{"compound": "Ti3IrPd2Ge2Si", "space_group": "Amm2", "method": "SevenNet-l3i5 (machine-learned potential)", "enthalpy of formation [eV atom⁻¹]": -0.78}
{"compound": "AlB2-type NbB2", "space_group": "P6/mmm", "system": "+0.8% biaxial strain in the (10-10) plane", "method": "PBEsol+DMFT", "largest persistent d-electron local moment in the paramagnet [μ_B]": 0.072, "maximum equal-time d-shell moment [μ_B]": 1.678, "quasi-particle mass in units of the bare band mass": 1.065}
{"compound": "Ni3TiSe2S2", "space_group": "Cmm2", "method": "DFT (r2SCAN)", "energy above hull (E_hull) [meV/atom]": 99, "cohesive energy [eV atom⁻¹]": 4.37, "mass density [g/cm^3]": 4.72}
{"compound": "tetragonal Ag2LaPd5", "space_group": "No. 139", "method": "r²SCAN+rVV10+SOC", "remark": "doubtful: it includes the strain energy of another functional's geometry", "enthalpy of formation [eV atom⁻¹]": -0.43}
{"compound": "tetradymite-type Bi2SeTe2", "space_group": "No. 166", "system": "missing selenium atom", "method": "DD-RSH-CAM", "remark": "further charges may be stable", "trap level Et − Ev (+2/+1) [eV]": 0.58, "trap depth Ec − Et (+2/+1) [eV]": 0.00, "trap level Et − Ev (+1/0) [eV]": 0.58, "trap depth Ec − Et (+1/0) [eV]": 0.00}
{"compound": "tetragonal Au2O4Sr3", "space_group": "No. 137", "method": "DFT (r2SCAN)", "mass density [g/cm^3]": 7.17, "formation energy ΔEcp relative to the most competing phases [meV/atom]": 63, "cohesive energy [eV atom⁻¹]": 4.66}
{"compound": "tetragonal InVZn2", "space_group": "No. 123", "method": "DFT (r2SCAN)", "density of states at the Fermi level [per eV per atom]": 0.33}
{"compound": "orthorhombic Mg2ScSi2", "space_group": "No. 26", "method": "DFT (r2SCAN)", "enthalpy of formation [eV atom⁻¹]": -0.36}